First-principles data

| formula | space group | system | expt. | method | remark | result |
|---|---|---|---|---|---|---|
| 1T-PtSe₂ | - | Li_Pt defect, substituted fraction x = 1/9 | - | optPBE-vdW | - | DOS near EF (about ±0.4 eV) 0.344 states/eV per atom |
| Al₅Ba₃ | P6₃/mmc | Ge_Al defect (3-fold site), substituted fraction x = 1/20 | - | HSE | - | DOS near EF (about ±0.4 eV) 0.330 states/eV per atom |
| P₂W | C2/m | - | - | SOGGA | - | DOS near EF (about ±0.4 eV) 0.320 states/eV per atom |
| Cu₉In₄ | P4̄3m | external pressure of 2.5 GPa | - | DFT-LDA | - | DOS near EF (about ±0.4 eV) 0.186 states/eV per atom |
| NW | P6₃mc | biaxial ε∥ = +0.8%, (0001) plane | - | SCAN | - | DOS near EF (about ±0.4 eV) 0.352 states/eV per atom |
| CdHgO₂ | Pmma | (1,1) superlattice | - | DFT-LDA | doubtful | DOS near EF (about ±0.4 eV) 0.174 states/eV per atom |
| Hf₅Ru₆Ta | Immm | Ta_Hf⁰ defect (site 1 of 3), 24-atom host supercell | - | r²SCAN | - | DOS near EF (about ±0.4 eV) 0.570 states/eV per atom |
| As₃La₆SbSe₂ | C2 | - | - | vdW-DF2 | - | DOS near EF (about ±0.4 eV) 0.499 states/eV per atom |
| Cl₄F₃HK₂V₂ | Fmmm | - | - | r²SCAN | - | DOS near EF (about ±0.4 eV) 0.358 states/eV per atom; spin polarisation near the Fermi level 100 %; largest on-site spin moment 1.820 Bohr magnetons |
| WNb3S7Te | Pm | at 1.5 GPa | - | r²SCAN+rVV10 | - | DOS near EF (about ±0.4 eV) 0.543 states/eV per atom |
| La3ScZn4 | P4/mmm | neutral Zn vacancy (5-fold site), 32-atom cell | - | GGA-PBEsol | - | DOS near EF (about ±0.4 eV) 0.964 states/eV per atom |
| Nb5Se4 | I4/m | Cl substituting for Se, 1 in 12 | - | GGA-PBEsol | - | DOS near EF (about ±0.4 eV) 0.548 states/eV per atom |
| Zr10In3Bi3 | P-62m | - | - | DFT-LDA | - | DOS near EF (about ±0.4 eV) 0.742 states/eV per atom |
| Ta5Ru | P4/mmm | - | - | GGA-PBEsol | - | DOS near EF (about ±0.4 eV) 0.760 states/eV per atom |
| AgMg₂Pd₃Zn₂ | Fmmm | - | - | HSE | doubtful: it relaxed to a cell whose proportions differ from the given one's by over 8% | DOS near EF (about ±0.4 eV) 0.285 states/eV per atom; frequency of the highest optical mode at Γ in the computed cell 293.2 1/cm; alloy formation enthalpy from the P4/mmm parent compounds MgAg₂Zn and MgPd₂Zn 19.29 meV atom⁻¹ |
| BC₂Hf₆ | P3̄1c | - | - | r²SCAN | - | DOS near EF (about ±0.4 eV) 0.649 states/eV per atom; energy per atom referenced to the P3̄1m-ordered phase with 67% unlike pairs 2.257 meV atom⁻¹ |
| PbSb₄SnZn₂ | I4̄ | - | - | HSE | - | DOS near EF (about ±0.4 eV) 0.047 states/eV per atom; alloy formation enthalpy from the I4̄2d parent compounds ZnSnSb₂ and ZnPbSb₂ 0.706 meV atom⁻¹ |
| Au₆CaGe₂ | P4/mmm | V_Au⁰ defect (14-fold site), 36-atom host supercell | - | r²SCAN+rVV10 | - | DOS near EF (about ±0.4 eV) 0.305 states/eV per atom |
| Fe3Co2Pt3Ni4 | Pm | neutral Fe-on-Co antisite (next to 4 Fe, 5 Ni and 3 Pt), 24-atom cell | - | HSE | - | DOS near EF (about ±0.4 eV) 0.240 states/eV per atom; spin polarisation near the Fermi level -21.67 %; cell spin magnetic moment 37.62 Bohr magnetons; largest on-site spin moment 3.525 Bohr magnetons |
| Pt4TiGa3Ge4 | P-43m | - | - | optB86b-vdW | - | DOS near EF (about ±0.4 eV) 0.378 states/eV per atom |
| S₂Ta | R3̄m | Sn_Ta defect, substituted fraction x = 1/8 | - | rVV10 | - | DOS near EF (about ±0.4 eV) 0.492 states/eV per atom |
| MoNb₃S₈ | R3m | biaxial ε∥ = -3%, (0001) plane | - | HSE06+D3(BJ) | - | DOS near EF (about ±0.4 eV) 0.430 states/eV per atom; total energy per atom referenced to zero strain 30.30 meV atom⁻¹; average in-plane stress (tensile positive) -9.651 GPa |
| MoPd2Au2 | P-3m1 | neutral O interstitial, 35-atom cell | - | DFT-LDA | - | DOS near EF (about ±0.4 eV) 0.701 states/eV per atom |
| AgIn₃IrPtY₃ | P3 | Inᵢ⁰ defect, 27-atom host supercell | - | r²SCAN+SOC | - | DOS near EF (about ±0.4 eV) 0.467 states/eV per atom |
| 6R-TaSe2 | R3m | Y substituting for Ta (site 1 of 2), 1 in 8 | - | HSE | doubtful: the cells may differ in a second way, such as a distortion that only some of them made, so their differences needn't come from the stated change | DOS near EF (about ±0.4 eV) 0.341 states/eV per atom |
| CrPt3 | I4/mmm | - | CrPt3 (Pm-3m): ordered moment = 2.22 μB (for Cr, 300 K, ordered alloy) | GGA-PBEsol | - | DOS near EF (about ±0.4 eV) 1.056 states/eV per atom; largest on-site spin moment 2.442 Bohr magnetons |
| Ti4RuNi3Si4 | Pm | neutral Si vacancy (site 4 of 4), 24-atom cell | - | WC | - | DOS near EF (about ±0.4 eV) 0.791 states/eV per atom |
| Hf₂Ni₁₂P₇ | P6̄ | Ti_Hf defect (15-fold site), substituted fraction x = 1/4 | - | r²SCAN+SOC | - | DOS near EF (about ±0.4 eV) 0.461 states/eV per atom |
| Br₅Lu₂ | P2₁/m | under uniaxial strain of +1.5% in the [010] direction | - | r²SCAN+D3(BJ) | doubtful: the average over energy may be far from the value at the Fermi level itself, and can even change the other way | DOS near EF (about ±0.4 eV) 0.366 states/eV per atom |
| Re₂S₅Ta₂Te₃ | P3m1 | - | - | r²SCAN+D3(BJ) | - | DOS near EF (about ±0.4 eV) 0.704 states/eV per atom |
| SSc₄Te₅ | P1̄ | As_Te defect (site 1 of 3), substituted fraction x = 1/15 | - | WC | - | DOS near EF (about ±0.4 eV) 0.302 states/eV per atom |
| AlGa₂Ir₂Y₂ | Cm | - | - | r²SCAN | - | DOS near EF (about ±0.4 eV) 0.463 states/eV per atom |